hexagonal tantalum chromium phosphide TaCrP (P-62m) | r²SCAN | mean Ta Bader volume 13.6 Å³ | mean Cr Bader volume 10.4 Å³ | mean P Bader volume 16.3 Å³
monoclinic lutetium iron oxide LuFe2O4 (C2/m) | r2SCAN+U | mean Lu Bader volume 11.9 Å³ | mean Fe Bader volume 9.7 Å³ | mean O Bader volume 13.7 Å³
orthorhombic Ta-Nb-Rh compound Ta6NbRh (Amm2) | r²SCAN | mean Ta Bader volume 17.2 Å³ | mean Nb Bader volume 16.1 Å³ | mean Rh Bader volume 19.8 Å³
KBaNbS4 (Pnma) | r2SCAN+rVV10 | mean K Bader volume 22.6 Å³ | mean Ba Bader volume 26.7 Å³ | mean Nb Bader volume 14.1 Å³ | mean S Bader volume 34.1 Å³
trigonal Nd2O2(CN2) (P-3m1) | r²SCAN | mean Nd Bader volume 17.3 Å³ | mean C Bader volume 8.2 Å³ | mean O Bader volume 14.6 Å³ | mean N Bader volume 19.0 Å³
rhombohedral lanthanum copper aluminum silicide La2CuAl6Si4 (R-3m) | r²SCAN | mean La Bader volume 23.2 Å³ | mean Cu Bader volume 29.2 Å³ | mean Al Bader volume 9.0 Å³ | mean Si Bader volume 33.5 Å³
orthorhombic Sr-Au compound Sr3Au (Pnma) | r²SCAN | mean Sr Bader volume 34.7 Å³ | mean Au Bader volume 62.1 Å³
Mn4Si5O15 (P-1) | r2SCAN+U | mean Mn Bader volume 9.4 Å³ | mean Si Bader volume 2.8 Å³ | mean O Bader volume 15.0 Å³
rhombohedral cesium cerium sulfide CsCeS2 (R-3m) | r2SCAN+rVV10 | mean Cs Bader volume 37.2 Å³ | mean Ce Bader volume 20.9 Å³ | mean S Bader volume 34.0 Å³
monoclinic cesium silver thorium sulfide Cs2Ag2ThS4 (C2/m) | r2SCAN+rVV10 | mean Cs Bader volume 36.0 Å³ | mean Ag Bader volume 19.4 Å³ | mean Th Bader volume 20.7 Å³ | mean S Bader volume 29.2 Å³
Sc2PdGa9 (P4/mmm) | r²SCAN | mean Sc Bader volume 11.3 Å³ | mean Pd Bader volume 17.9 Å³ | mean Ga Bader volume 17.5 Å³
LaRhAl4Si2 (P4/mmm) | r²SCAN | mean La Bader volume 21.8 Å³ | mean Rh Bader volume 36.9 Å³ | mean Al Bader volume 8.2 Å³ | mean Si Bader volume 26.9 Å³
orthorhombic rubidium sodium vanadium telluride RbNaVTe3 (Cmcm) | r2SCAN+rVV10 | mean Rb Bader volume 32.8 Å³ | mean Na Bader volume 10.2 Å³ | mean V Bader volume 12.5 Å³ | mean Te Bader volume 53.2 Å³
cubic strontium indium vanadium oxide Sr2InVO6 (Fm-3m) | r²SCAN | mean Sr Bader volume 16.2 Å³ | mean In Bader volume 10.5 Å³ | mean V Bader volume 6.0 Å³ | mean O Bader volume 12.8 Å³
LaYPd4In2 (P-6m2) | r²SCAN | mean La Bader volume 21.9 Å³ | mean Y Bader volume 15.5 Å³ | mean Pd Bader volume 22.3 Å³ | mean In Bader volume 21.1 Å³
monoclinic manganese tin fluoride Mn2SnF6 (C2/m) | r2SCAN+U | mean Mn Bader volume 10.4 Å³ | mean Sn Bader volume 20.5 Å³ | mean F Bader volume 16.4 Å³